Q: What does DFT (r2SCAN) give for Sr3Ni2O6 [I4/mmm]?
A: The ΔHf is -2.17 eV atom⁻¹.

Q: What does DFT-LDA give for SrWO3 [Imma] (remark: doubtful: it includes the strain energy of another functional's geometry)?
A: The ΔHf is -2.92 eV atom⁻¹.